Simulation summary

Q: What does PBEsol give for Pb2CdSSe2 (P-3m1)?
A: The volume is 25.4 Å³ per atom.